Calculations on Sr2Sb2O7 (Imma) (at 600 K) with DFT (r2SCAN) yield a frequency below which heat is carried (50%) of 61 cm-1 and a frequency below which heat is carried (90%) of 332 cm-1.

Calculations on rhombohedral NaInSe2 (R-3m, #166) (T = 300 K) with DFT (r2SCAN) yield a frequency below which heat is carried (50%) of 66 cm-1 and a frequency below which heat is carried (90%) of 143 cm-1.

With r2SCAN+U, we obtain for CoGa(BO3)2 (R-3) (at 300 K) a frequency below which heat is carried (50%) of 121 cm-1 and a frequency below which heat is carried (90%) of 287 cm-1.

Calculations on Sr2CuZnO2Se2 (P3m1) (at 300 K) with DFT (r2SCAN) yield a frequency below which heat is carried (50%) of 54 cm-1 and a frequency below which heat is carried (90%) of 121 cm-1.

With r2SCAN+rVV10, we obtain for hexagonal Nb3Te4 (P63/m, #176) (T = 600 K) a frequency below which heat is carried (50%) of 38 cm-1 and a frequency below which heat is carried (90%) of 100 cm-1.